Calculated properties

TiAl2 [Cmmm]; PET-OMAD-S (machine-learned potential); unit cell volume 186.6 Å³; number of atoms in the cell 12